La2Co2SiC in #71 was studied in r²SCAN, where its electrons per atom (filled shells, La 5d) equals 2.1, its band centre from the Fermi level (filled shells, La 5d) equals -2.53 eV, its electrons per atom (filled shells, La 4f) equals 0.2, its band centre from the Fermi level (filled shells, La 4f) equals -2.04 eV, its electrons per atom (filled shells, Co 3d) equals 7.8 and its band centre from the Fermi level (filled shells, Co 3d) equals -2.25 eV.
Within r²SCAN, ScGa2AlO6 in #15 is found to have a field gradient Vzz (Sc) of 3.65 ×10²¹ V/m², a field gradient's asymmetry (Sc) of 0.49, a quadrupole coupling size (Sc) of 19.4 MHz, a highest NQR line (Sc) of 4.06 MHz, a field gradient Vzz (Ga) of -4.18 ×10²¹ V/m² and a field gradient's asymmetry (Ga) of 0.34.
FeNiRh4In2 in P4/mmm was studied in r²SCAN, where its mean Bader basin volume (Fe) equals 10.8 Å³, its mean Bader basin volume (Ni) equals 11.6 Å³, its mean Bader basin volume (Rh) equals 16.9 Å³ and its mean Bader basin volume (In) equals 13.8 Å³.
A Na-on-Ni substitution in Cu3Au-type Ni3Sn (1-in-24 replacement) was studied in r²SCAN, where its density of states within about 0.4 eV of the Fermi level equals 0.677 states/eV per atom.
C13H12N4O7 in P-1 was studied in r2SCAN+rVV10, where its electrons per atom (filled shells, N 2p) equals 2.8 and its band centre from the valence band top (filled shells, N 2p) equals -6.71 eV.
Ti3Fe2Pd in #123 was studied in EAM (force field), where its lowest optical phonon at the zone centre (negative if imaginary) equals 109.4 cm⁻¹.
Within r2SCAN+U, CoCrV4O12 in P1 is found to have a mean field temperature of 150 K and a Curie Weiss temperature of 45 K.
WSi in #129 (+1% [100] uniaxial strain) was studied in LDA, where its lowest optical phonon at the zone centre (negative if imaginary) equals 169.9 cm⁻¹.
Li2ZrI6 in #162 was studied in r2SCAN+rVV10, where its density equals 4.70 g/cm³, its energy above competing phases equals -20 meV/atom and its cohesive energy equals 3.21 eV/atom.
Sm2Ta2O7Cl2 in C2/m was studied in r²SCAN, where its bulk over shear modulus equals 2.24, its longitudinal sound speed equals 5.52 km/s, its transverse sound speed equals 2.92 km/s, its mean sound speed equals 3.26 km/s, its Debye temperature equals 399 K and its minimum lattice thermal conductivity equals 1.1 W/(m K).
Within r²SCAN, MgNb3Fe8 in #160 is found to have an elastic constant (C11) of 274 GPa, an elastic constant (C12) of 89.5 GPa, an elastic constant (C13) of 78.5 GPa, an elastic constant (C33) of 289 GPa, an elastic constant (C44) of 87.3 GPa and an elastic constant (C14) of -16.3 GPa.
Within r²SCAN, the Mössbauer hyperfine parameters of 193Ir in IrPdIn2 in #123 is found to have an isomer shift against Ir metal (Ir) of -1.24 mm/s.
Within r²SCAN, Ag on amorphous HfSiO4 (remark: a learned potential made the glass; this method failed a lab check: effective work function on HfO₂) is found to have an effective work function of 4.17 eV.
Within r²SCAN, LiBeAsO4 in #82 is found to have a calculated band gap of 5.3 eV.
A Sr vacancy in SrY2O4 (strontium yttrate) in #227 (in the growth environment that most promotes this defect) was studied in r2SCAN with HSE06 band edges, where its formation energy with Fermi level in mid gap equals 2.28 eV.
A H interstitial defect in La2ZnPdO6 in #14 was studied in HSE, where its transition level above valence band (+1/0) equals 2.07 eV, its transition level below conduction band (+1/0) equals 0.86 eV, its transition level above valence band (0/-1) equals 2.58 eV and its transition level below conduction band (0/-1) equals 0.36 eV.
Within HSE06 + spin-orbit coupling, alpha-RhBi2 is found to have a undoped conductivity over relaxation time (third, 300 K) of 6.6 ×10¹⁸ per Ω m s, a undoped conductivity over relaxation time (third, 600 K) of 13 ×10¹⁸ per Ω m s and a undoped conductivity over relaxation time (third, 900 K) of 24 ×10¹⁸ per Ω m s.
the interface between Na and ZnTe(110) was studied in r2SCAN with HSE06 band edges (remark: this method failed a lab check: a barrier's change between two contacts on one III–V crystal; this method failed a lab check: a barrier's change between two nitrides or other such compounds on Si or Ge), where its electron barrier equals 0.47 eV and its hole barrier equals 1.49 eV.
InGa2AlAs4 in #115 was studied in GGA-PBEsol, where its volume equals 24 Å³/atom.
MnRh3Ga2 in #164 was studied in r²SCAN, where its elastic constant (C11) equals 334 GPa, its elastic constant (C12) equals 141 GPa, its elastic constant (C13) equals 132 GPa, its elastic constant (C33) equals 343 GPa, its elastic constant (C44) equals 89.9 GPa and its elastic constant (C14) equals -12.3 GPa.
Within r²SCAN, Ni3GaSn5 in #12 is found to have a states at the Fermi level of 0.28 per eV per atom.
MgZn2Sn5O8 in #25 was studied in r²SCAN (remark: doubtful: it includes the strain energy of another functional's geometry), where its formation energy equals -1.4 eV/atom.
Hf2MnRh in #123 (+1.6% [110] uniaxial strain) was studied in SevenNet-l3i5 (machine-learned potential) (remark: without LO-TO splitting), where its highest zone-center phonon frequency equals 192 cm-1.
Within r²SCAN, La2PdCu3Ge4 in P-4m2 is found to have an electrons per atom (filled shells, La 5d) of 2.2, a band centre from the Fermi level (filled shells, La 5d) of -2.63 eV, an electrons per atom (filled shells, La 4f) of 0.2, a band centre from the Fermi level (filled shells, La 4f) of -1.90 eV, an electrons per atom (filled shells, Pd 4d) of 9.2 and a band centre from the Fermi level (filled shells, Pd 4d) of -3.43 eV.